1. MgZn2O3 (space group Imm2), Mg vacancy: r²SCAN with HSE06 band edges (remark: further charges may be stable) number of unpaired spins in charge state +2 2, number of unpaired spins in charge state -1 1, number of unpaired spins in charge state -2 0.00